Calculated properties

Cu3NbSe2S2 (space group Cmm2); HSE06 hybrid DFT (remark: doubtful: it includes the strain energy of another functional's geometry); mixing energy relative to Cu₃NbS₄ and Cu₃NbSe₄ in the P4̄3m structure -2.437 meV per atom